1. C5H5AgN2O2 in P21/c: r2SCAN+rVV10 energy above the ground-state hull 234 meV atom⁻¹, E_coh 4.84 eV/atom, mass density 2.74 g/cm³
2. KLiCdO2 in C2/m: DFT-r2SCAN energy above the ground-state hull 7 meV atom⁻¹, E_coh 3.33 eV/atom, mass density 4.33 g/cm³
3. C12H11IO in P-1: r2SCAN+rVV10 energy above the ground-state hull 206 meV atom⁻¹, E_coh 4.94 eV/atom, mass density 1.95 g/cm³, formation energy E_f calculated with spin–orbit coupling (SOC) -0.041 eV/atom
4. ScCdKCl6 in P-31c: r2SCAN+rVV10 energy above the ground-state hull 10 meV atom⁻¹, E_coh 3.71 eV/atom, mass density 2.68 g/cm³
5. UYTl2Se4 in P2/m: r2SCAN+rVV10 energy above the ground-state hull 12 meV atom⁻¹, E_coh 4.63 eV/atom, mass density 7.45 g/cm³, formation energy E_f calculated with spin–orbit coupling (SOC) -1.345 eV/atom
6. LuRbGeS3 in P21/m: r2SCAN+rVV10 energy above the ground-state hull 24 meV atom⁻¹, E_coh 4.64 eV/atom, mass density 4.46 g/cm³
7. Cu2LiNaF8 in I422: DFT-r2SCAN energy above the ground-state hull 65 meV atom⁻¹, E_coh 3.56 eV/atom, mass density 3.81 g/cm³
8. PuCsHBr6 in P1: r2SCAN+U energy above the ground-state hull 45 meV atom⁻¹, mass density 4.08 g/cm³
9. Hg2AgBr6 in C2/c: r2SCAN+rVV10 energy above the ground-state hull 52 meV atom⁻¹, E_coh 1.92 eV/atom, mass density 6.05 g/cm³, formation energy E_f calculated with spin–orbit coupling (SOC) -0.409 eV/atom
10. C18H17NO2S in P21: r2SCAN+rVV10 energy above the ground-state hull 186 meV atom⁻¹, E_coh 5.03 eV/atom, mass density 1.42 g/cm³
11. AgF2 in Cmce: r2SCAN+rVV10 energy above the ground-state hull 0.0 meV atom⁻¹, E_coh 2.99 eV/atom, mass density 5.95 g/cm³ [measured: AgF2 (orthorhombic, Pbca): density = 5.942 g/cm³]
12. GaNaTe2 in I4/mcm: r2SCAN+rVV10 energy above the ground-state hull 0.0 meV atom⁻¹, E_coh 3.00 eV/atom, mass density 5.10 g/cm³, formation energy E_f calculated with spin–orbit coupling (SOC) -0.700 eV/atom
13. Ra2P2S6 in P21/c: r2SCAN+rVV10 energy above the ground-state hull 0.0 meV atom⁻¹, E_coh 4.26 eV/atom, mass density 4.46 g/cm³, formation energy E_f calculated with spin–orbit coupling (SOC) -1.370 eV/atom
14. Ag2F5 in P-1: DFT-r2SCAN energy above the ground-state hull 0.0 meV atom⁻¹, E_coh 2.70 eV/atom, mass density 5.29 g/cm³
15. AuRb4HBr2 in P2/m: r2SCAN+rVV10 energy above the ground-state hull 58 meV atom⁻¹, E_coh 2.62 eV/atom, mass density 3.87 g/cm³, formation energy E_f calculated with spin–orbit coupling (SOC) -1.051 eV/atom
16. C14H12CdN6O6 in P21/c: r2SCAN+rVV10 energy above the ground-state hull 206 meV atom⁻¹, E_coh 5.04 eV/atom, mass density 2.16 g/cm³